First-principles data

| Formula | Space group | System | Method | Result |
|---|---|---|---|---|
| C24H18Cu2I2N4O3 | C2 | self-trapped electron | r²SCAN+rVV10 | self-trapping energy 0.19 eV; trap level below the conduction band edge 0.48 eV; strain energy of the distorted lattice 0.29 eV; hopping energy barrier E_hop 0.04 eV |
| heidornite (B5Ca3ClH2Na2O18S2) | - | self-trapped hole (STH) | DFT-r2SCAN | self-trapping energy 1.17 eV; height of the level above the top of the valence band 2.95 eV; strain energy of the distorted lattice 1.78 eV |